Compound & Space group & expt. & Method & Result \\
\hline
TiCrPd6 & #123 & - & r²SCAN & hull distance 2 meV per atom; cohesive energy of the solid 4.50 eV per atom; electronic DOS g(E_F) 0.91 per eV per atom; bare Sommerfeld coefficient 17.20 mJ/(mol K²); density 10.34 g/cm^3 \\
Nb3Mo2 & #139 & Nb0.6Mo0.4 (alloy, bcc, Im-3m): Sommerfeld coefficient = 2.87 mJ/(mol K²) & r²SCAN & hull distance 0.0 meV per atom; cohesive energy of the solid 6.23 eV per atom; electronic DOS g(E_F) 0.63 per eV per atom; bare Sommerfeld coefficient 7.40 mJ/(mol K²); density 9.23 g/cm^3 \\
Ru2RhAl3 & #65 & - & r²SCAN & hull distance 7 meV per atom; cohesive energy of the solid 5.70 eV per atom; electronic DOS g(E_F) 0.61 per eV per atom; bare Sommerfeld coefficient 8.70 mJ/(mol K²); density 8.08 g/cm^3 \\
CaLa14Y & P4/mmm & - & r²SCAN & hull distance 25 meV per atom; cohesive energy of the solid 3.80 eV per atom; electronic DOS g(E_F) 1.42 per eV per atom; bare Sommerfeld coefficient 53.6 mJ/(mol K²); density 5.71 g/cm^3 \\
VFe4Ni3 & Immm & - & r²SCAN & hull distance 46 meV per atom; cohesive energy of the solid 4.75 eV per atom; electronic DOS g(E_F) 0.48 per eV per atom; bare Sommerfeld coefficient 9.04 mJ/(mol K²); density 8.09 g/cm^3 \\
ZrNbMn2 & #123 & - & r²SCAN & hull distance 131 meV per atom; cohesive energy of the solid 4.64 eV per atom; electronic DOS g(E_F) 0.49 per eV per atom; bare Sommerfeld coefficient 4.64 mJ/(mol K²); density 7.03 g/cm^3 \\
Ca2MnIrO6 & #12 & - & r²SCAN+U & hull distance 56 meV per atom; electronic DOS g(E_F) 0.13 per eV per atom; bare Sommerfeld coefficient 3.1 mJ/(mol K²); density 6.30 g/cm^3; formation energy with SOC -2.234 eV per atom \\
TbNi4B & #191 & - & r²SCAN & hull distance 0.0 meV per atom; electronic DOS g(E_F) 0.37 per eV per atom; bare Sommerfeld coefficient 5.22 mJ/(mol K²); density 9.22 g/cm^3 \\